First-principles data

| Compound | Symmetry | Theory | Remark | Result |
|---|---|---|---|---|
| Al8C4S3O | R3m | PET-OMat-S (machine-learned potential) | - | unit-cell volume (hexagonal axes, 48 atoms) 726.0 Å³ |
| tetragonal PTO | P4mm | DFT-PBEsol | doubtful: it relaxed to a cell whose proportions differ from the given one's by over 8% | volume of the unit cell 63.50 Å³; number of formula units Z 1 |
| ilmenite-type magnesium metatitanate | - | DFT-PBE | - | cell volume (hexagonal axes) 315.3 Å³; number of formula units Z 6 |
| silicon ditelluride | Ibam | HSE06+D3(BJ) | - | unit cell volume 372.8 Å³; number of atoms in the cell 12 |
| ZrNi2Si2 | Fmmm | MACE-MPA-0 (machine-learned potential) | - | volume of the conventional unit cell 275.0 Å³; number of atoms in the cell 20 |
| Li3HfZr2Se6 | P-31m | DFT-HSE06 | - | cell volume V (Z = 1) 237.9 Å³; volume per atom 19.82 Å³ |
| Ca3MgCd4Zn2 | P4/mbm | DFT-PBEsol | - | cell volume V (20 atoms) 454.2 Å³ |
| K3AgSe2 | R-3c | r²SCAN+rVV10 | - | unit-cell volume (hexagonal axes) 1236 Å³; number of atoms in the cell 36; volume per atom 34.34 Å³ |
| YRu12B6 | R-3m | r²SCAN+SOC | - | unit cell volume (hexagonal axes, 57 atoms) 702.3 Å³ |
| barium cuprate | Cmcm | r²SCAN+U | - | cell volume V 263.8 Å³; number of atoms in the cell 16 |
| TiZrGe2O8 | I-4m2 | DFT-PBE | - | conventional cell volume 276.9 Å³; number of formula units Z 2; volume per atom 11.54 Å³ |
| SrCaIn2Al2Te8 | P422 | DFT-PBEsol | - | cell volume (14 atoms) 460.8 Å³ |
| Sn2Cd3Hg3Se2Te6 | P1 | DFT-PBEsol | - | volume of the unit cell 504.0 Å³; number of formula units Z 1 |
| AlBAs2 | P-3m1 | rVV10 | - | unit cell volume (8 atoms) 151.3 Å³ |
| molybdenum | - | DFT-PBEsol | - | volume of the unit cell 30.68 Å³; number of atoms in the cell 2 |
| Cd4N2BrI | R-3m | B3LYP+SOC | - | unit cell volume (hexagonal axes) 499.0 Å³; number of formula units Z 3; volume per atom 20.79 Å³ |
| Ca8La8MnFe8Sn7O48 | P1 | r²SCAN+U | - | conventional cell volume 984.0 Å³; number of formula units Z 1 |
| K4InI5 | I4/m | DFT-r2SCAN | - | cell volume V 885.4 Å³; number of atoms in the cell 20 |
| hexagonal gallium(II) telluride | - | DFT (LDA) | - | cell volume (8 atoms) 234.2 Å³ |
| BiTe2 | C2/m | DFT-r2SCAN | - | volume of the conventional unit cell 440.9 Å³; number of formula units Z 4; volume per atom 36.74 Å³ |
| ZnPbBiSb | R3m | r²SCAN+rVV10 | - | unit cell volume (hexagonal axes) 405.2 Å³; number of atoms in the cell 12 |
| LiSi2P5 | C2/m | r²SCAN+rVV10 | - | volume of the unit cell 649.9 Å³; number of atoms in the cell 32 |
| NaLi2Sb | Pmm2 | DFT-r2SCAN | - | volume of the unit cell (8 atoms) 164.0 Å³ |
| Dy2Co2In3 | Pnma | DFT-PBE | - | unit cell volume 576.5 Å³; number of formula units Z 4 |
| RhPt | P4/mmm | DFT-r2SCAN | - | unit cell volume (Z = 1) 28.99 Å³; volume per atom 14.50 Å³ |
| Y5AuSe4 | I4/m | DFT-r2SCAN | - | cell volume V (20 atoms) 490.6 Å³ |
| double perovskite Rb2AgSbCl6 | - | r²SCAN+rVV10 | - | unit cell volume 1172 Å³; number of atoms in the cell 40 |
| CsRbZrF6 | P-3m1 | MACE-MPA-0 (machine-learned potential) | - | unit cell volume (18 atoms) 369.3 Å³ |
| Y3ONS2 | C2/m | DFT-HSE06 | - | cell volume V 540.4 Å³; number of atoms in the cell 28 |
| MgAlGaSnAs4 | I-4 | PET-MAD-S 1.6 (machine-learned potential) | - | volume of the unit cell 403.5 Å³; number of atoms in the cell 16 |
| Ag3Mo | Fm-3m | DFT-PBE | not the ground state | cell volume 276.2 Å³; number of atoms in the cell 16 |
| YSiB | P6_3/mmc | DFT-r2SCAN | - | volume of the conventional unit cell (6 atoms) 90.78 Å³; volume per atom 15.13 Å³ |